{"compound": "Y2O3", "space_group": "Ia-3", "system": "S migration by the vacancy mechanism, bixbyite, on O's site, paired with a vacancy of O, charge 0", "method": "DFT (r2SCAN)", "remark": "At the highest saddle the closed shell isn't the lowest electronic state", "migration barrier (in all three dimensions) [eV]": 2.42, "top of the highest hop in which the guest moves [eV]": 2.16}
{"compound": "θ-alumina", "system": "Ru_i diffusion, charge state +1, unpaired electrons: 1", "method": "CCSD(T) embedded in RPA+", "remark": "The program warned of embedding_open_shell_cut; this method missed its lab check", "migration barrier (along [0 1 0]) [eV]": 0.69}
{"compound": "WSe2", "system": "Mn migration by the interstitial mechanism, bulk 2H, charge +2, unpaired electrons: 5", "method": "RPA+ on r2SCAN's orbitals", "remark": "this method missed its lab check", "migration barrier (within the (0 0 1) plane) [eV]": 0.85}
{"compound": "β-vanadium pentoxide", "system": "O vacancy (Vac_O) diffusion, ion charge: -2, path: the easiest", "method": "r2SCAN+rVV10 on a learned potential's paths", "migration barrier [eV]": 0.92}
{"compound": "hexagonal lanthanum oxide", "system": "P_i diffusion, charge state -1", "method": "hybrid DFT (HSE06)", "migration barrier (within the (0 0 1) plane) [eV]": 1.18}
{"compound": "diamond-cubic silicon", "system": "H_i diffusion, charge state +1", "method": "hybrid DFT (HSE06)", "migration barrier (in all three dimensions) [eV]": 0.51}
{"compound": "zinc-blende aluminum arsenide", "system": "Li_i diffusion, charge state +1", "method": "RPA+ on r2SCAN's orbitals", "migration barrier (in all three dimensions) [eV]": 0.69}
{"compound": "zinc-blende gallium arsenide", "system": "Al_i diffusion, charge state +1", "method": "RPA+ on HSE06's orbitals", "migration barrier (in all three dimensions) [eV]": 1.43}
{"compound": "O3PY3", "space_group": "C2/m, No. 12", "system": "Y_i diffusion, ion charge: 3, path: the easiest", "method": "HSE06 on a learned potential's paths", "migration barrier [eV]": 0.87}
{"compound": "NiRh2O4 (nickel rhodite)", "space_group": "I41md, No. 109", "system": "Ni vacancy (V_Ni) diffusion, ion charge: 2, path: the easiest", "method": "HSE06 on a learned potential's paths", "migration barrier [eV]": 0.51}
{"compound": "MoS2", "system": "N migration by the vacancy mechanism, bulk 2H, on S's site, paired with a vacancy of S, charge +1", "method": "hybrid DFT (HSE06)", "remark": "In r2SCAN, at the highest saddle, a mostly empty level lies below the host's valence edge, so the defect may not quite hold this charge there; this method missed its lab check", "migration barrier (within the (0 0 1) plane) [eV]": 3.49}
{"compound": "monoclinic hafnium oxide", "system": "As_i diffusion, charge state -1", "method": "RPA+ on r2SCAN's orbitals", "remark": "this method missed its lab check", "migration barrier (within the (1 0 0) plane) [eV]": 1.93}
{"compound": "altaite (lead telluride)", "system": "Pb vacancy (V_Pb) diffusion, ion charge: 2, path: the easiest", "method": "r2SCAN+rVV10 on a learned potential's paths", "migration barrier [eV]": 1.36}
{"compound": "rock-salt barium sulfide", "system": "S vacancy (V_S) diffusion, charge state +2", "method": "hybrid DFT (HSE06)", "remark": "not checked against measurements", "migration barrier (one hop, over the shortest distance, 4.54 Å) [eV]": 1.48}
{"compound": "TiO2", "space_group": "P42/mnm", "system": "Cl migration by the interstitial mechanism, rutile, charge +1", "method": "hybrid DFT (HSE06)", "migration barrier (along [0 0 1]) [eV]": 0.95}
{"compound": "Ruddlesden-Popper strontium orthotitanate", "system": "O vacancy (V_O) diffusion, ion charge: -2, path: the easiest", "method": "r2SCAN on a learned potential's paths", "migration barrier [eV]": 0.62}